Simulation summary

## MnGe2O6 (P42/mnm)
DFT-r2SCAN results
stabilization energy of the best altermagnetic state over the best non-altermagnetic state: -5.3 meV per magnetic atom

## Nb₂P₄O₁₅ (P2₁, No. 4), electrons
r2SCAN + spin-orbit coupling results
remark: The electrons are so heavy that they may hop rather than move in bands, which the calculation assumes
S at carrier concentration 1e+18 cm⁻³ and T = 600 K: -713 uV/K
S at carrier concentration 1e+19 cm⁻³ and T = 600 K: -514 uV/K
S at carrier concentration 1e+20 cm⁻³ and T = 600 K: -315 uV/K
S at carrier concentration 1e+21 cm⁻³ and T = 600 K: -111 uV/K

## Hg₂Cd₂MgSe₅ (Imm2, No. 44)
PET-OMAD-S (machine-learned potential) results
remark: without LO-TO splitting
highest Γ-point phonon frequency: 286 cm⁻¹

## rhodium trifluoride (R3̄c, No. 167), evaluated at temperature T = 300 K
DFT-r2SCAN results
median heat-carrier MFP: 65 nm
median group velocity of heat-carrying phonons: 3.6 km s⁻¹
median τ_ph (heat carriers): 16 ps